According to PBEsol+DMFT, Fe5BSi2 in I4/mcm has an electronic heat capacity coefficient γ of 64.592 mJ/(mol K²).